Computed values

With r2SCAN+U, we obtain for LiNbO3-type FeGaO3 [R3c] a conventional cell volume (hexagonal axes, 30 atoms) of 297.6 Å³.

With MACE-MPA-0 (machine-learned potential), we obtain for Al4PtNiIr4Mn2Zr4 [I-42m] a unit cell volume (32 atoms) of 505.3 Å³.